DFT results

Within r2SCAN+D3(BJ)-ATM, Rb3K3OSe2 (space group Fmm2) (on the lattice of Rb3K3OTe2) is found to have a lowest optical phonon frequency at Γ (imaginary shown as negative) of -43.36 1/cm, an ε∞ (isotropic average) of 3.671 and a static refractive index n(0) averaged over directions of 1.916.

VCu2 (space group Immm) was studied in HISS, where its lowest optical phonon frequency at Γ (imaginary shown as negative) equals -296.5 1/cm.

Within r²SCAN, Al2InAs3 (space group Imm2, #44) ((001)-plane biaxial strain: -3.6%) is found to have a lowest optical phonon frequency at Γ (imaginary shown as negative) of 65.69 1/cm, an average lattice thermal conductivity at room temperature of 25.77 W/m-K and a mean κ_lat of the monoisotopic crystal at room temperature of 25.82 W/m-K.

Within HSE, ZnMgP (space group C2/m, #12) is found to have a lowest optical phonon frequency at Γ (imaginary shown as negative) of 89.79 1/cm.